{"compound": "La2SrP2Cl2", "space_group": "Cc", "method": "DFT (PBEsol)", "unit cell volume [Å³]": 716.3, "number of atoms in the cell": 28}